First-principles data

AgS2Sc (P-3m1), S monovacancy, Δμ at the growth limit of lowest defect ΔH_f
functional: r2SCAN with HSE06 band edges
remark: further charges may be stable
formation energy with the Fermi level at midgap: 2.47 eV

CuGeTeO6 (C2/c)
functional: r2SCAN+U
⟨V_Bader⟩(Cu): 9.7 Å³
⟨V_Bader⟩(Ge): 6.0 Å³
⟨V_Bader⟩(Te): 8.4 Å³
⟨V_Bader⟩(O): 12.2 Å³

F6FeSn2 (P-1)
functional: r2SCAN+U+rVV10
elastic stiffness constant C45: -0.2 GPa
elastic stiffness constant C46: -1.6 GPa
elastic stiffness constant C56: 1.1 GPa

C13H8ClNO4 (Cc)
functional: r2SCAN+rVV10 shifted to the HSE06 gap
n (E ∥ b, λ = 589 nm): 1.64
589 nm refractive index for polarization 31° off the c-axis: 1.89
n (λ = 589 nm, E at 50° to a): 1.98

Ag15Cl3P4S16 (I-43d), (110) in-plane biaxial strain of -3%
functional: HSE06
theoretical band-gap energy: 2.49 eV

Bi2La4Ni (I4/mmm)
functional: r2SCAN+rVV10
Bi quadrupolar coupling constant C_Q (absolute value): 92.7 MHz
Bi NQR frequency ν_NQR (highest line): 15.5 MHz

As3BGa2 (P3m1)
functional: PBEsol
enthalpy of formation: -0.04 eV/atom

As4CdGa4S (R3m)
functional: HSE06
theoretical minimum direct energy gap: 1.24 eV
bandgap calculated with spin–orbit coupling (SOC): 1.13 eV
theoretical smallest direct gap including spin–orbit coupling (SOC): 1.13 eV